Compound  Symmetry  Functional  Result
Y2TeH4  R-3m  mBEEF  unit cell volume (hexagonal axes) 294.4 Å³; number of atoms in the cell 21
ZnTe  -  DFT (PBE)  unit cell volume (Z = 4) 236.4 Å³
monoclinic RbK2PuF6  P2_1/c  DFT (r2SCAN)  unit-cell volume (Z = 2) 409.8 Å³
monoclinic SrMg2I6  C2/m  HSE06+D3  unit cell volume (18 atoms) 712.2 Å³